| Crystal | Symmetry | Case | Method | Remark | Defect formation energy at mid-gap [eV] |
|---|---|---|---|---|---|
| rhombohedral MgCdO2 | R-3m, rhombohedral | vacancy on the magnesium sublattice, in the growth environment that most promotes this defect | r²SCAN with HSE06 band edges | - | 2.91 |
| BiCuPtS3 | P212121 | Sn on Bi's site, in the growth that favours it most | r²SCAN with HSE06 band edges | - | 0.38 |
| ZnWN2 | P63/mmc | C on N's site, in equilibrium with the phases into which the crystal would decompose | r²SCAN with HSE06 band edges | - | 0.77 |
| orthorhombic Sb2S3 | - | magnesium substituting for antimony, 4c site (0.35, 0.25, 0.97), most favorable growth conditions for this defect | r²SCAN+rVV10 with HSE06 band edges | further charges may be stable | 0.39 |
| BiS2 | C2/m | S vacancy, site 4i at 0.42 0 0.47, in the growth that favours it most | r²SCAN+rVV10 with HSE06 band edges | - | 0.69 |
| monoclinic GeNb2Te4 | P21/c, monoclinic | arsenic substituting for tellurium, Wyckoff position 4e (0.06, 0.01, 0.38), at the chemical potential limit most favorable to the defect | r²SCAN+rVV10 with HSE06 band edges | - | 0.53 |
| monoclinic C2H10N2O6P2Zn2 | P21/c, monoclinic | fluorine substituting for oxygen, 4e site (0.43, 0.73, 0.2), in equilibrium with the decomposition products of the host | r²SCAN+rVV10 with HSE06 band edges | - | 1.81 |
| orthorhombic Sc2TeSe2 | Immm, orthorhombic | hydrogen interstitial, in the growth environment that most promotes this defect | r²SCAN+rVV10 with HSE06 band edges | - | 1.33 |
| Cu2Ga2Te3S | C2 | Te vacancy, site 2a at 0 0.73 0, in the growth that favours it most | r²SCAN+rVV10 with HSE06 band edges | further charges may be stable | 2.04 |
| trigonal MgZnO2 | P3m1, trigonal | fluorine substituting for oxygen, 1a site at x = 0, y = 0, z = 0.61, growth conditions giving the lowest defect formation energy | r²SCAN with HSE06 band edges | - | -0.17 |
| hexagonal La3CoWO6S3 | P63/m, hexagonal | vacancy on the lanthanum sublattice, in the growth environment that most promotes this defect | r²SCAN with HSE06 band edges | further charges may be stable | 2.56 |
| monoclinic GaAl2N3 | Cc, monoclinic | iron substituting for gallium, in the growth environment that most promotes this defect | r²SCAN with HSE06 band edges | - | 1.42 |
| orthorhombic CuPdSbS3 | P212121, orthorhombic | vacancy on the copper sublattice, in the growth environment that most promotes this defect | r²SCAN with HSE06 band edges | - | 0.28 |
| orthorhombic BaY2Te4 | Pnma, orthorhombic | hydrogen interstitial, in the growth environment that most promotes this defect | r²SCAN+rVV10 with HSE06 band edges | - | 1.91 |
| Ba2Y2O5 | C2/m | interstitial O, in the growth that favours it most | r²SCAN with HSE06 band edges | further charges may be stable | 0.81 |
| Ti2Ir2BiAs | Pm | Ir vacancy, site 1a at 0.74 0 0.01, in the growth that favours it most | r²SCAN with HSE06 band edges | - | 0.98 |
| Sr2MgH6 | P-3m1 | Cr on Mg's site, in equilibrium with the phases into which the crystal would decompose | r²SCAN with HSE06 band edges | - | 0.32 |
| hexagonal Hf2N2Se | P63/mmc, hexagonal | vacancy on the hafnium sublattice, in the growth environment that most promotes this defect | r²SCAN with HSE06 band edges | - | 5.42 |
| cubic MgTiIrAl | F-43m, cubic | hydrogen interstitial, in the growth environment that most promotes this defect | r²SCAN with HSE06 band edges | - | 1.65 |
| 10H-ZnS | - | interstitial sulfur, in the growth environment that most promotes this defect | r²SCAN with HSE06 band edges | - | 2.13 |
| orthorhombic Mg2ZnSe2S | Cmc21, orthorhombic | lithium substituting for zinc, in the growth environment that most promotes this defect | r²SCAN with HSE06 band edges | further charges may be stable | 0.09 |
| monoclinic HfTiO4 | P2/c, monoclinic | vacancy on the titanium sublattice, in the growth environment that most promotes this defect | r²SCAN with HSE06 band edges | - | 4.35 |
| orthorhombic HgZn3Te4 | Pmn21, orthorhombic | interstitial tellurium, in the growth environment that most promotes this defect | r²SCAN+rVV10 with HSE06 band edges | - | 2.15 |
| monoclinic Ag3HfF7 | Cm, monoclinic | vacancy on the fluorine sublattice, 4b lattice site, (x, y, z) = (0.36, 0.19, 0.86), growth limit where this defect forms most easily | r²SCAN with HSE06 band edges | further charges may be stable | 0.70 |